vanadium monoselenide (VSe) (space group #194) (under biaxial strain of -0.8% in the (0001) plane) was studied in TPSS (remark: not the ground state), where its net magnetization equals 1.36 μ_B/atom.
Within r2SCAN meta-GGA, LaY2BiTa2O12 (space group P2/c) is found to have a net magnetization of 0.00 μ_B/atom.
Cs₂AgFe₃F₁₂ (space group #2) was studied in r2SCAN+U, where its net magnetization equals 0.28 μ_B/atom.
La₅Sb₂Te (space group #123) was studied in r2SCAN meta-GGA, where its net magnetization equals 0.00 μ_B/atom.
europium(II) hydride (EuH₂) (space group #194) was studied in r2SCAN meta-GGA, where its net magnetization equals 2.33 μ_B/atom.
MgHf₃N₄ (space group #139) was studied in r2SCAN meta-GGA, where its net magnetization equals 0.00 μ_B/atom.
Sr₈InAl₂ (space group #71) was studied in r2SCAN meta-GGA, where its net magnetization equals 0.06 μ_B/atom.
PuSb₃ (space group #12) was studied in r2SCAN meta-GGA, where its net magnetization equals 0.00 μ_B/atom.
MnRhSi (space group #189) was studied in r2SCAN meta-GGA, where its net magnetization equals 1.33 μ_B/atom.
thiospinel FeSc₂S₄ was studied in r2SCAN meta-GGA, where its net magnetization equals 0.00 μ_B/atom.
Cu₂GaAlSe₄ (space group #82) was studied in r2SCAN meta-GGA, where its net magnetization equals 0.00 μ_B/atom.
Within r2SCAN+rVV10, Li₂InAlTe₄ (space group #82) is found to have a net magnetization of 0.00 μ_B/atom.
coffinite (uranium(IV) silicate) was studied in HSE06 hybrid DFT, where its net magnetization equals 0.33 μ_B/atom.
MnPaBr₆ (space group #148) was studied in r2SCAN+U+rVV10, where its net magnetization equals 0.75 μ_B/atom.
Within r2SCAN+U, CrSb(PO₄)₂ (space group #11) is found to have a net magnetization of 0.00 μ_B/atom.
PaCoSn (space group F-43m) was studied in r2SCAN meta-GGA, where its net magnetization equals 0.00 μ_B/atom.